Computed values

- Mg₃PdO₂(BO₃)₂ (C2/m, No. 12): r2SCAN meta-GGA single-axis rms displacement u_rms (Mg, 298 K) 0.071 Å, single-axis rms displacement u_rms (Pd, 298 K) 0.051 Å, single-axis rms displacement u_rms (B, 298 K) 0.065 Å, single-axis rms displacement u_rms (O, 298 K) 0.071 Å
- TiTa₃Se₆ (P6₃22, No. 182): r2SCAN meta-GGA E_f -1.06 eV per atom
- LiGeBO₄ (I4̄, No. 82), point defect V_{Ge}, in the growth that favours it most: r2SCAN with HSE06 band edges formation energy at the VBM for charge state +4 0.95 eV, formation energy at the VBM for charge state +3 1.15 eV, formation energy at the VBM for charge state +2 2.10 eV, formation energy at the VBM for charge state +1 3.89 eV, formation energy at the VBM for charge state 0 6.12 eV, formation energy at the VBM for charge state -1 9.67 eV
- Na₃Y₂ScS₆ (C2/m, No. 12): r2SCAN shifted to the HSE06 gap zero-frequency electronic refractive index 2.24, high-frequency dielectric constant ε∞ 5.00, 589 nm refractive index 2.35, zero-frequency electronic birefringence Δn(0) 0.120, double refraction for 589 nm light 0.152, Abbe number Vd 14
- Zr₂CdZn₂ (I4/mmm, No. 139): r2SCAN meta-GGA bulk modulus B 95 GPa
- Hf4AlAsN2 (P-6m2): r2SCAN meta-GGA absorption cross section per particle volume (C_abs/V) for a small sphere immersed in water, 400 to 700 nm 14 μm²/μm³, absorption cross section per particle volume (C_abs/V) for a small sphere immersed in water, 700 to 1350 nm 4.8 μm²/μm³
- SrPdAuSi2 (I-4m2), +2.4% uniaxial strain along [110]: rev-vdW-DF2 electronic DOS in a window of about ±0.2 eV centered on the Fermi energy 0.439 states/eV per atom, strain-induced change in total energy 2.382 meV/atom, σ (uniaxial, tension positive) 1.652 GPa
- Sc3CoRh2Pt6 (C2/m), -3.6% biaxial strain in the (001) plane: DFT-LDA net magnetization 0.09 μB per atom
- La₂IrSn (Cmcm, No. 63), 119Sn Mössbauer effect: r2SCAN meta-GGA δIS (Sn, rel. to CaSnO₃ or SnO₂) 2.07 mm/s, Sn Mössbauer ΔEQ 1.33 mm/s, EFG tensor eigenvalue Vzz for Sn -14.4 ×10²¹ V/m², Sn-site field-gradient asymmetry parameter 0.85
- Pm-3m MgAu(111) on Pa-3 RuTe2(111), fit 3: r2SCAN+rVV10 minimum distance across the interface d_min 2.80 Å, interfacial dipole energy -1.21 eV
- Rb₂Pt(IO₃)₆ (R3̄, No. 148): r2SCAN meta-GGA maximum phonon frequency 833 cm^-1, ωLO,max at Γ 833 cm^-1, average phonon frequency 331 cm^-1, Debye temperature from the first moment of the phonon density of states 635 K, widest phononic band gap 92 cm^-1, ZPVE 61.5 meV/atom
- KBeMnS₃ (Cmcm, No. 63): r2SCAN meta-GGA energy above the hull (EAH) 13 meV/atom, cohesive energy (E_coh) 3.97 eV per atom, mass density 2.71 g/cm³